Computed values

Task: estimate the HSE06 hybrid DFT result for an arsenic self-interstitial in As1 In1 S4 [I-4, tetragonal] (remark: further charges may be stable).
Answer: transition level above valence band (0/-1) 1.69 eV and transition level below conduction band (0/-1) 1.24 eV

Q: What does HSE06 hybrid DFT give for tungsten-site cobalt in La6 O12 W1 [R-3, rhombohedral] (remark: further charges may be stable)?
A: The transition level above valence band (-3/-4) is 2.66 eV and the transition level below conduction band (-3/-4) is 1.90 eV.

Q: What does r2SCAN meta-GGA give for Ge3 N1 Ti5 [P6₃/mcm, hexagonal]?
A: The reflectance (450 nm) is 46 %, the reflectance (550 nm) is 48 %, the reflectance (633 nm) is 50 % and the reflectance (650 nm) is 50 %.

Q: What does r2SCAN meta-GGA give for a statistically disordered mixed crystal of ZnSe₁₋ₓSₓ (x = 0.255) [F-43m, cubic]?
A: The mixing energy is 5.9 meV/atom, the interaction parameter is 0.062 eV per shared site, the density is 5.02 g/cm³ and the volume above Vegard's law is -0.1 %.

Task: estimate the r2SCAN meta-GGA result for Ca2 Mo1 O5 [C2, monoclinic] (remark: signs depend on the cell's orientation).
Answer: ions' part of the Pockels coefficient (r61) 1.47 pm/V, ions' part of the Pockels coefficient (r32) 0.52 pm/V, ions' part of the Pockels coefficient (r43) 0.41 pm/V, ions' part of the Pockels coefficient (r22) 2.25 pm/V, ions' part of the Pockels coefficient (r12) -0.20 pm/V and ions' part of the Pockels coefficient (r52) -0.19 pm/V

Task: estimate the GGA-PBEsol result for Au1 C4 N4 Rb3 [R3c, rhombohedral].
Answer: lowest optical phonon at the zone centre (negative if imaginary) 30.03 cm⁻¹, mean electronic relative permittivity 2.660, long-wavelength refractive index (mean over directions) 1.631 and birefringence (extraordinary less ordinary index) -0.003

Task: estimate the r2SCAN+DMFT at 600 K with a fixed double counting result for Ca1 Ga2 Ni1 [Cmcm, orthorhombic].
Answer: magnetic ions' share of the states at the poorer edge of the gap by DMFT, taken as 0 if there is no gap or a wide band sets it 0.00 %

Task: estimate the r2SCAN meta-GGA result for the (100) Heusler Ni₂ZrGa surface [Fm-3m, cubic] (ZrGa-terminated, with 2 Ni beneath).
Answer: work function 3.7 eV

Q: What does r2SCAN+U+rVV10 give for the (20-1) H2 O5 V2 surface [C2/m, monoclinic] (terminated by a half-occupied layer of O, with H beneath, from the bulk band edges)?
A: The surface electron affinity is 5.9 eV.

Task: estimate the r2SCAN meta-GGA result for GeV4S8 [I-4m2].
Answer: energy of formation -1.0 eV/atom

Q: What does r2SCAN meta-GGA give for B2 F1 Li6 O6 Rb1 [Pnma, orthorhombic]?
A: The quadrupole coupling size (B) is 2.62 MHz, the highest NQR line (B) is 1.32 MHz, the field gradient Vzz (F) is -1.28 ×10²¹ V/m² and the field gradient's asymmetry (F) is 0.51.

Task: estimate the r2SCAN meta-GGA result for Al1 Ru3 Zr2 [P4/mmm, tetragonal].
Answer: absorption of a small sphere in water (400 to 700 nm) 9.1 μm²/μm³ and absorption of a small sphere in water (700 to 1350 nm) 5.9 μm²/μm³